Within rVV10, C16H8N2 (P-1, #2) is found to have a unit-cell volume of 263.1 Å³ and a number of atoms in the cell of 26.
W7Ni6 (R-3m) was studied in PET-OMat-S (machine-learned potential), where its conventional cell volume (hexagonal axes, Z = 3) equals 524.5 Å³.
Al2 Rh1 Ru2 Ti1 (P4mm, #99) was studied in PET-OMat-S (machine-learned potential), where its conventional cell volume equals 83.81 Å³ and its number of formula units Z equals 1.
Within PBE, Ga1 P1 is found to have a volume of the conventional unit cell of 167.1 Å³ and a number of formula units Z of 4.
Within r2SCAN, Au1 Ba6 Zn5 (Cmmm, #65) is found to have a conventional cell volume (24 atoms) of 804.2 Å³.
Within r2SCAN, Ni2MnIn (I4/mmm) is found to have a volume of the conventional unit cell (Z = 2) of 109.6 Å³.
Fe3 N1 (C2221, #20) was studied in r2SCAN, where its volume of the unit cell equals 167.5 Å³ and its number of atoms in the cell equals 16.
Within r2SCAN, Cd1 Mg1 S1 Se1 (R3m, #160) is found to have a unit cell volume (hexagonal axes) of 308.6 Å³, a number of formula units Z of 3 and a volume per atom of 25.71 Å³.